Simulation summary

Task: estimate the r2SCAN+rVV10 result for NaAgGaAlO4 (P21).
Answer: density-of-states mass of the electrons 0.39 mₑ, density-of-states mass of the holes 5.15 mₑ, electrons' least distance to the next band, among the states near their edge 3.81 eV, electron mass in the lightest direction 0.36 mₑ, electron mass in the heaviest direction 0.42 mₑ and distance from the electrons' edge to the other spin's 0.00 eV

Task: estimate the DFT-HSE06 result for BeHg2ZnTe4 (P-4m2).
Answer: bulk modulus 47 GPa

Q: What does r2SCAN + SOC give for conduction electrons in Sr₂ZnGe₂OS₆ (#113)?
A: The Seebeck coefficient at 300 K (doping 1e+18 per cm³) is -340 μV/K, the Seebeck coefficient at 300 K (doping 1e+19 per cm³) is -159 μV/K, the Seebeck coefficient at 300 K (doping 1e+20 per cm³) is -70 μV/K and the Seebeck coefficient at 300 K (doping 1e+21 per cm³) is -26 μV/K.

Task: estimate the r2SCAN+rVV10 result for ordered CdSnSb₁.₅P₀.₅ (#5) (absolute temperature 300 K).
Answer: frequency below which heat is carried in 100 nm grains (50%) 40 cm-1 and frequency below which heat is carried in 100 nm grains (90%) 90 cm-1